DFT results

Within r²SCAN+rVV10, tripotassium hydrogen diselenate (K3HSe2O8) (space group C2/c, monoclinic) is found to have a work of adhesion to Ag(001) (r2SCAN+rVV10) of 0.33 J/m2, an excess energy per unit area of the interface with silver (001) at the r²SCAN+rVV10 level of 1.25 J/m2 and an adhesion-to-cohesion ratio for contact with silver (001) at the r²SCAN-rVV10 level of 0.13.
Within r²SCAN+rVV10, thortveitite-type zinc pyrovanadate (partner: Ag(001)) is found to have a work of adhesion to Ag(001) (r2SCAN+rVV10) of 0.73 J/m2, an adhesion-to-cohesion ratio for contact with silver (001) at the r²SCAN-rVV10 level of 0.29 and an excess energy per unit area of the interface with silver (001) at the r²SCAN+rVV10 level of 1.22 J/m2.